GeMg4Se5 in #87
functional: PBEsol
lowest optical phonon at the zone centre (negative if imaginary): 74.33 cm⁻¹
mean electronic relative permittivity: 11.10
long-wavelength refractive index (mean over directions): 3.332

(NH4)2CuBr4·2H2O in #136
functional: r2SCAN+rVV10
magnetic moment: 0.05 μB per atom

yttrium lithium fluoride in #123
functional: PBEsol
remark: doubtful: the cell is unstable against strain in DFT
elastic constant C11: 169.2 GPa
elastic constant C12: 75.71 GPa
elastic constant C13: 21.35 GPa
elastic constant C33: 144.4 GPa
elastic constant C44: -52.40 GPa

AgInLiS4Tl in #82
functional: r2SCAN+rVV10
magnetic moment: 0.00 μB per atom

Be3GeTa2 in #194
functional: r2SCAN
density: 10.45 g/cm³
energy above competing phases: -14 meV/atom
cohesive energy: 5.54 eV/atom
states at Fermi level: 0.21 per eV per atom

B6CrTi2 in #191, (11-21) slab, slab: large
functional: the study of adsorption in BEEF-vdW (on RPBE's structures)
spread of the adsorption energy of Cl over BEEF-vdW's ensemble: 0.15 eV
spread of the adsorption energy of OH over BEEF-vdW's ensemble: 0.25 eV
spread of the adsorption energy of Cl less that of OH over BEEF-vdW's ensemble: 0.13 eV

2D heterostructure In2Se3-tet/Sb2Te3
functional: HSE06 with r2SCAN's spin-orbit shift
theoretical lower sheet's gap: 0.718 eV
theoretical upper sheet's gap: 1.50 eV

AgSScSe in #160
functional: r2SCAN
electron Frohlich coupling: 1.25
electron polaron binding: 41 meV
electron polaron mass: 1.0 m_e
hole Frohlich coupling: 0.935
hole polaron binding: 31 meV
hole polaron mass: 0.66 m_e

C2Hf4MgSn in #187
functional: r2SCAN
field gradient Vzz (Mg): -2.55 ×10²¹ V/m²
field gradient's asymmetry (Mg): 0.00
quadrupole coupling size (Mg): 12.3 MHz
highest NQR line (Mg): 3.68 MHz
field gradient Vzz (Sn): -30.0 ×10²¹ V/m²
field gradient's asymmetry (Sn): 0.00

wolframite-type scandium tantalate, native scandium interstitial (Sc_i)
functional: HSE06
zero phonon line (hole capture at charge +2): 4.37 eV
relaxation energy (hole capture at charge +2): 0.69 eV
mean phonon energy (hole capture at charge +2): 73 meV
lower bound on the Huang Rhys factor (hole capture at charge +2): 9.5
classical barrier to nonradiative capture (hole capture at charge +2): 4.87 eV
emission peak if radiative (hole capture at charge +2): 3.68 eV

B2NpRhRu2 in #65
functional: r2SCAN
mean interband ε2 from 800 to 2500 nm: 36

CuMgSc4 in #123
functional: r2SCAN
interband ε2 (3 eV): 8.8
interband ε2 (5 eV): 5.3

AsCu2Se2Te in #36
functional: r2SCAN
mean Bader charge (Cu): 0.40 e
mean Bader charge (As): 0.33 e
mean Bader charge (Te): -0.14 e
mean Bader charge (Se): -0.50 e

Hf6Fe2N in P21/c
functional: r2SCAN
states at the Fermi level: 0.65 per eV per atom

AsBNi12Pt12Si22 in #1, (010) slab, no spin
functional: r2SCAN
surface energy: 1.58 J/m²

Ba5(BO3)3F in Pnma
functional: r2SCAN
rms displacement at 298 K (Ba, a): 0.103 Å
rms displacement at 298 K (Ba, b): 0.100 Å
rms displacement at 298 K (Ba, c): 0.094 Å
rms displacement at 298 K (B, a): 0.094 Å
rms displacement at 298 K (B, b): 0.096 Å
rms displacement at 298 K (B, c): 0.089 Å